DFT results

When CsRb$_5$Mg$_5$Br$_2$Cl$_{14}$ (I4mm, tetragonal) is calculated with evGW0 from r²SCAN, the least direct gap by evGW0 is 7.88 eV.

We ran evGW0 from r²SCAN on MgAlSiAs$_3$ (C222$_1$, orthorhombic) and found that its least direct gap by evGW0 is 2.48 eV.